First-principles data

Q: What does GGA-PBEsol give for a (101̄0)-oriented surface of hexagonal U-Hg compound UHg₂ (#191) (17.6 Å film)?
A: The surface energy is 1.17 J/m².

Task: estimate the r2SCAN meta-GGA result for a (110)-oriented surface of tetragonal InGeSbO₆ (#102) (terminated by 2 O over O).
Answer: surface energy 1.18 J/m²

Q: What does r2SCAN+rVV10 give for a (101)-oriented surface of tetragonal cesium copper fluoride CsCu₂F₆ (#141)?
A: The surface energy is 0.52 J/m².

Task: estimate the r2SCAN meta-GGA result for the (20-21) surface of Zr2InN (P63/mmc).
Answer: surface energy 1.57 J/m²

Task: estimate the r2SCAN+SOC result for a (101̄1)-oriented surface of rhombohedral V-W-Mo compound VW₈Mo₄ (#166) (11.4 Å film) (remark: doubtful: it includes the strain energy of another functional's geometry).
Answer: surface energy 3.75 J/m²

Task: estimate the r2SCAN meta-GGA result for a (001)-oriented surface of CaB₂O₄(I) (terminated by O over B).
Answer: surface energy 0.44 J/m²

Task: estimate the r2SCAN meta-GGA result for a (112̄0)-oriented surface of trigonal potassium thallium bismuth fluoride KTlBiF₆ (#143).
Answer: surface energy 0.35 J/m²

Task: estimate the r2SCAN+rVV10 result for a (100)-oriented surface of orthorhombic indium aluminum antimonide InAl₂Sb₃ (#36).
Answer: surface energy 0.60 J/m²

Task: estimate the r2SCAN meta-GGA result for a (100)-oriented surface of melilite-type Pr₂Be₂GeO₇ (terminated by O over Pr).
Answer: surface energy 1.30 J/m²

Task: estimate the r2SCAN meta-GGA result for a (100)-oriented surface of orthorhombic mercury cadmium telluride HgCd₂Te₃ (#44).
Answer: surface energy 0.23 J/m²

Q: What does r2SCAN meta-GGA give for a (110)-oriented surface of tetragonal calcium chromium carbide CaCr₄C₄ (#87)?
A: The surface energy is 1.83 J/m².

Task: estimate the r2SCAN+rVV10 result for a (100)-oriented surface of monoclinic Sr-Au-In compound Sr₃Au₂In₇ (#12) (15.0 Å film).
Answer: surface energy 0.77 J/m²

Task: estimate the r2SCAN meta-GGA result for a (001)-oriented surface of tetragonal Cu₇S₃Cl₄ (#119).
Answer: surface energy 0.12 J/m²

Q: What does r2SCAN meta-GGA give for a (0001)-oriented surface of hexagonal Zr₂BSb (#194)?
A: The surface energy is 1.42 J/m².

Task: estimate the r2SCAN meta-GGA result for a (001)-oriented surface of orthorhombic cobalt nickel beryllium silicide Co₂Ni₃Be₄Si₂ (#71).
Answer: surface energy 2.41 J/m²

Task: estimate the PET-OMAD-S (machine-learned potential) result for the (100) surface of WRh2Cu (I4/mmm) (7.7 Å film).
Answer: surface energy 2.66 J/m²

Task: estimate the r2SCAN meta-GGA result for a (0001)-oriented surface of hexagonal Gd-Tl compound Gd₂Tl (#194) (terminated by a half-occupied layer of Gd over GdTl).
Answer: surface energy 1.04 J/m²

Q: What does r2SCAN meta-GGA give for a (112̄1)-oriented surface of hexagonal Sr-Pd-Zn compound SrPd₂Zn₃ (#191)?
A: The surface energy is 0.97 J/m².

Task: estimate the r2SCAN+rVV10 result for a (110)-oriented surface of tetragonal magnesium cadmium nitride Mg₂CdN₂ (#139) (4.4 Å film).
Answer: surface energy 0.83 J/m²

Q: What does r2SCAN meta-GGA give for the (010) surface of W2GeSi3 (Immm) (7.9 Å film)?
A: The surface energy is 2.23 J/m².

Task: estimate the r2SCAN+rVV10 result for a (001)-oriented surface of orthorhombic ordered ZnSb₀.₅As₀.₅ (#19).
Answer: surface energy 0.57 J/m²

Q: What does vdW-DF give for a (110)-oriented surface of orthorhombic scandium indium zinc selenide ScInZnSe₃ (#63) (3.7 Å film) (remark: doubtful: it includes the strain energy of another functional's geometry)?
A: The surface energy is 0.59 J/m².

Q: What does r2SCAN+D3(BJ)-ATM give for a (100)-oriented surface of tetragonal Rb₂CdF₂Cl₂ (#139) (4.6 Å film)?
A: The surface energy is 0.36 J/m².

Q: What does r2SCAN meta-GGA give for the (110) surface of ScIn2Sn (P4/mmm)?
A: The surface energy is 0.54 J/m².

Q: What does r2SCAN meta-GGA give for a (110)-oriented surface of monoclinic barium copper sulfide Ba₂Cu₂S₃ (#12)?
A: The surface energy is 0.44 J/m².

Task: estimate the r2SCAN meta-GGA result for a (100)-oriented surface of tetragonal TiGe₂O₆ (#136).
Answer: surface energy 1.04 J/m²

Task: estimate the r2SCAN meta-GGA result for the (100) surface of ZnInGaGeN4 (I-4).
Answer: surface energy 1.75 J/m²

Task: estimate the r2SCAN meta-GGA result for the (001) surface of CuGa2AsTe2 (I-4m2) (remark: may be polar).
Answer: surface energy 0.99 J/m²

Task: estimate the r2SCAN meta-GGA result for a (023)-oriented surface of triclinic iron germanide Fe₁₃Ge₂ (#2).
Answer: surface energy 2.17 J/m²

Task: estimate the r2SCAN meta-GGA result for the (100) surface of YAg3P2S8 (C2/c) (ending in S over Ag, S and S).
Answer: surface energy 0.14 J/m²

Task: estimate the r2SCAN meta-GGA result for a (101̄1)-oriented surface of rhombohedral Ir-Zn compound Ir₃Zn₂ (#166) (9.4 Å film) (remark: doubtful: it includes the strain energy of another functional's geometry).
Answer: surface energy 2.34 J/m²

Task: estimate the r2SCAN+rVV10 result for a (0001)-oriented surface of trigonal CaGaGeH (#156).
Answer: surface energy 0.80 J/m²